{"compound": "MgCd2CuS4", "space_group": "P3m1, #156", "method": "GGA-PBEsol", "conventional cell volume (8 atoms) [Å³]": 177.1}